First-principles data

TiBi8F6 in #1 (wavelength: 193) was studied in HSE06 with independent particles, where its HSE06 absorption coefficient at 193 nm equals 110.62 per μm and its electronic dielectric constant ε_∞ (HSE06, IPA) equals 10.84.